First-principles data

[r²SCAN] Ag2Ba (P6/mmm): mean Bader basin volume (Ba) = 29.0 Å³, mean Bader basin volume (Ag) = 30.1 Å³
[r²SCAN shifted to the HSE06 gap] MgCu2Se2 (P21): computed onset above band gap = 0.16 eV, onset of direct absorption at 10 per μm = 3.26 eV, direct absorption at 589 nm = 2.0 per μm, efficiency of an ideal solar cell 0.5 μm thick by direct absorption = 23.0 %